Computed values

| Crystal | Symmetry | measured | Theory | Remark | Result |
|---|---|---|---|---|---|
| Ir2 Mg1 O9 Sr3 | P-3m1 | - | r2SCAN | - | energy above hull (E_hull) 11 meV atom⁻¹; cohesive energy of the solid 5.28 eV atom⁻¹; density of states at the Fermi energy 0.16 per eV per atom; bare linear specific-heat coefficient γb 5.5 mJ/(mol K²); ρ 7.34 g/cc; formation energy with SOC -2.166 eV atom⁻¹ |
| Ag2 As1 Sb1 Te4 | P2/m | - | r2SCAN+rVV10 | - | energy above hull (E_hull) 29 meV atom⁻¹; cohesive energy of the solid 2.82 eV atom⁻¹; density of states at the Fermi energy 0.27 per eV per atom; bare linear specific-heat coefficient γb 5.12 mJ/(mol K²); ρ 7.23 g/cc; formation energy with SOC -0.038 eV atom⁻¹ |
| Ti2Rh9Ir | P4/mmm | - | r2SCAN | - | energy above hull (E_hull) 23 meV atom⁻¹; cohesive energy of the solid 5.90 eV atom⁻¹; density of states at the Fermi energy 0.69 per eV per atom; bare linear specific-heat coefficient γb 19.4 mJ/(mol K²); ρ 12.06 g/cc; formation energy with SOC -0.452 eV atom⁻¹ |
| Fe1 Ni3 | P-6m2 | - | r2SCAN | - | energy above hull (E_hull) 127 meV atom⁻¹; cohesive energy of the solid 4.66 eV atom⁻¹; density of states at the Fermi energy 0.75 per eV per atom; bare linear specific-heat coefficient γb 7.08 mJ/(mol K²); ρ 8.87 g/cc |
| H4 Ru1 Y1 | P2_1/c | - | r2SCAN | - | energy above hull (E_hull) 0.0 meV atom⁻¹; cohesive energy of the solid 3.84 eV atom⁻¹; density of states at the Fermi energy 0.10 per eV per atom; bare linear specific-heat coefficient γb 1.38 mJ/(mol K²); ρ 6.00 g/cc |
| Ca2Mg3Zn | P63/mmc | - | r2SCAN | - | energy above hull (E_hull) 19 meV atom⁻¹; cohesive energy of the solid 1.95 eV atom⁻¹; density of states at the Fermi energy 0.56 per eV per atom; bare linear specific-heat coefficient γb 7.92 mJ/(mol K²); ρ 2.35 g/cc |
| ZrPd2Zn3 | P4mm | - | r2SCAN | - | energy above hull (E_hull) 101 meV atom⁻¹; cohesive energy of the solid 3.50 eV atom⁻¹; density of states at the Fermi energy 0.47 per eV per atom; bare linear specific-heat coefficient γb 6.66 mJ/(mol K²); ρ 8.92 g/cc |
| Ir1 Pd3 Se8 | R-3m | - | r2SCAN+rVV10 | - | energy above hull (E_hull) 50 meV atom⁻¹; cohesive energy of the solid 3.84 eV atom⁻¹; density of states at the Fermi energy 0.35 per eV per atom; bare linear specific-heat coefficient γb 9.8 mJ/(mol K²); ρ 7.34 g/cc; formation energy with SOC -0.298 eV atom⁻¹ |
| Co1 Ni6 V1 | Amm2 | - | r2SCAN | - | energy above hull (E_hull) 52 meV atom⁻¹; cohesive energy of the solid 4.73 eV atom⁻¹; density of states at the Fermi energy 0.88 per eV per atom; bare linear specific-heat coefficient γb 16.64 mJ/(mol K²); ρ 8.92 g/cc |
| B2 Mn1 Mo1 | Amm2 | - | r2SCAN | - | energy above hull (E_hull) 8 meV atom⁻¹; cohesive energy of the solid 5.80 eV atom⁻¹; density of states at the Fermi energy 0.22 per eV per atom; bare linear specific-heat coefficient γb 2.08 mJ/(mol K²); ρ 7.49 g/cc |
| Ga5 V2 | P4/mbm | Sommerfeld coefficient 16.73 mJ/(mol K²) | r2SCAN | - | energy above hull (E_hull) 0.0 meV atom⁻¹; cohesive energy of the solid 3.67 eV atom⁻¹; density of states at the Fermi energy 0.19 per eV per atom; bare linear specific-heat coefficient γb 3.15 mJ/(mol K²); ρ 6.92 g/cc |
| Ni3 S4 Si1 | C2 | - | r2SCAN | - | energy above hull (E_hull) 75 meV atom⁻¹; cohesive energy of the solid 4.30 eV atom⁻¹; density of states at the Fermi energy 0.21 per eV per atom; bare linear specific-heat coefficient γb 3.92 mJ/(mol K²); ρ 4.14 g/cc |
| In1 Mg1 | Pmma | - | r2SCAN | - | energy above hull (E_hull) 21 meV atom⁻¹; cohesive energy of the solid 2.17 eV atom⁻¹; density of states at the Fermi energy 0.32 per eV per atom; bare linear specific-heat coefficient γb 1.52 mJ/(mol K²); ρ 5.06 g/cc |
| Ba2RuAuN | P4/mmm | - | r2SCAN+rVV10 | - | energy above hull (E_hull) 51 meV atom⁻¹; cohesive energy of the solid 4.54 eV atom⁻¹; density of states at the Fermi energy 0.39 per eV per atom; bare linear specific-heat coefficient γb 4.60 mJ/(mol K²); ρ 7.93 g/cc; formation energy with SOC -0.579 eV atom⁻¹ |
| La2 Ni3 Ru1 Sn4 | P-4m2 | - | r2SCAN | - | energy above hull (E_hull) 36 meV atom⁻¹; cohesive energy of the solid 4.65 eV atom⁻¹; density of states at the Fermi energy 0.54 per eV per atom; bare linear specific-heat coefficient γb 12.8 mJ/(mol K²); ρ 8.29 g/cc; formation energy with SOC -0.533 eV atom⁻¹ |
| Mo3Ni2N | P4132 | - | r2SCAN | - | energy above hull (E_hull) 0.0 meV atom⁻¹; cohesive energy of the solid 5.44 eV atom⁻¹; density of states at the Fermi energy 0.39 per eV per atom; bare linear specific-heat coefficient γb 5.52 mJ/(mol K²); ρ 9.65 g/cc |
| In2 Ir1 Pt2 Sc5 | P4/mbm | - | r2SCAN | - | energy above hull (E_hull) 87 meV atom⁻¹; cohesive energy of the solid 5.26 eV atom⁻¹; density of states at the Fermi energy 0.63 per eV per atom; bare linear specific-heat coefficient γb 14.8 mJ/(mol K²); ρ 8.40 g/cc; formation energy with SOC -0.908 eV atom⁻¹ |
| K4 Na1 Np3 O8 | R-3m | - | r2SCAN+U | - | energy above hull (E_hull) 41 meV atom⁻¹; density of states at the Fermi energy 0.13 per eV per atom; bare linear specific-heat coefficient γb 5.0 mJ/(mol K²); ρ 6.28 g/cc |
| Ca3 In7 Pt4 | C2/m | - | r2SCAN | - | energy above hull (E_hull) 49 meV atom⁻¹; cohesive energy of the solid 4.02 eV atom⁻¹; density of states at the Fermi energy 0.38 per eV per atom; bare linear specific-heat coefficient γb 12.7 mJ/(mol K²); ρ 9.02 g/cc; formation energy with SOC -0.735 eV atom⁻¹ |
| Y2Cu5Ga5 | Pmmm | - | r2SCAN | - | energy above hull (E_hull) 83 meV atom⁻¹; cohesive energy of the solid 3.86 eV atom⁻¹; density of states at the Fermi energy 0.39 per eV per atom; bare linear specific-heat coefficient γb 11.2 mJ/(mol K²); ρ 7.30 g/cc |
| Ag1 Pt2 W1 | P4/mmm | - | r2SCAN | - | energy above hull (E_hull) 48 meV atom⁻¹; cohesive energy of the solid 5.76 eV atom⁻¹; density of states at the Fermi energy 0.42 per eV per atom; bare linear specific-heat coefficient γb 3.96 mJ/(mol K²); ρ 17.96 g/cc; formation energy with SOC -0.192 eV atom⁻¹ |
| Ag5 Y1 Zn7 | Imm2 | - | r2SCAN | - | energy above hull (E_hull) 101 meV atom⁻¹; cohesive energy of the solid 2.30 eV atom⁻¹; density of states at the Fermi energy 0.41 per eV per atom; bare linear specific-heat coefficient γb 12.5 mJ/(mol K²); ρ 8.14 g/cc |
| Ag4 Ba1 Mg2 | I4/mmm | - | r2SCAN | - | energy above hull (E_hull) 38 meV atom⁻¹; cohesive energy of the solid 2.63 eV atom⁻¹; density of states at the Fermi energy 0.32 per eV per atom; bare linear specific-heat coefficient γb 5.18 mJ/(mol K²); ρ 6.53 g/cc |
| Mo2 Pd1 Rh9 | P4/mmm | - | r2SCAN | - | energy above hull (E_hull) 23 meV atom⁻¹; cohesive energy of the solid 5.52 eV atom⁻¹; density of states at the Fermi energy 0.78 per eV per atom; bare linear specific-heat coefficient γb 22.0 mJ/(mol K²); ρ 12.06 g/cc |
| Cs2LaPaS4 | P2/m | - | r2SCAN+rVV10 | - | energy above hull (E_hull) 32 meV atom⁻¹; cohesive energy of the solid 5.06 eV atom⁻¹; density of states at the Fermi energy 0.54 per eV per atom; bare linear specific-heat coefficient γb 10.16 mJ/(mol K²); ρ 5.15 g/cc; formation energy with SOC -1.937 eV atom⁻¹ |
| Be1 Cs1 Mn1 Se3 | Cmcm | - | r2SCAN+rVV10 | - | energy above hull (E_hull) 35 meV atom⁻¹; cohesive energy of the solid 3.74 eV atom⁻¹; density of states at the Fermi energy 0.36 per eV per atom; bare linear specific-heat coefficient γb 5.10 mJ/(mol K²); ρ 4.81 g/cc |
| Cu1 Pd1 Rh1 Sc1 | Pmmm | - | r2SCAN | - | energy above hull (E_hull) 10 meV atom⁻¹; cohesive energy of the solid 5.03 eV atom⁻¹; density of states at the Fermi energy 0.46 per eV per atom; bare linear specific-heat coefficient γb 4.36 mJ/(mol K²); ρ 9.02 g/cc |
| Zr5Pb3O | P63/mcm | - | r2SCAN | - | energy above hull (E_hull) 39 meV atom⁻¹; cohesive energy of the solid 5.32 eV atom⁻¹; density of states at the Fermi energy 0.60 per eV per atom; bare linear specific-heat coefficient γb 12.78 mJ/(mol K²); ρ 9.84 g/cc; formation energy with SOC -0.918 eV atom⁻¹ |
| Al4 Pd1 Zn1 | I4_1/amd | - | r2SCAN | - | energy above hull (E_hull) 0.0 meV atom⁻¹; cohesive energy of the solid 3.67 eV atom⁻¹; density of states at the Fermi energy 0.30 per eV per atom; bare linear specific-heat coefficient γb 4.20 mJ/(mol K²); ρ 4.52 g/cc |
| Ag6Ga2Al | P-1 | - | r2SCAN | - | energy above hull (E_hull) 44 meV atom⁻¹; cohesive energy of the solid 2.94 eV atom⁻¹; density of states at the Fermi energy 0.26 per eV per atom; bare linear specific-heat coefficient γb 5.58 mJ/(mol K²); ρ 8.95 g/cc |
| B6 Dy1 Ni12 | R-3m | - | r2SCAN | - | energy above hull (E_hull) 0.0 meV atom⁻¹; density of states at the Fermi energy 0.47 per eV per atom; bare linear specific-heat coefficient γb 20.9 mJ/(mol K²); ρ 8.28 g/cc |
| Li3PrSb2 | P-3m1 | - | r2SCAN | 4f levels left out | energy above hull (E_hull) 0.0 meV atom⁻¹; density of states at the Fermi energy 0.016 per eV per atom; bare linear specific-heat coefficient γb 0.24 mJ/(mol K²); ρ 4.95 g/cc; formation energy with SOC -0.997 eV atom⁻¹ |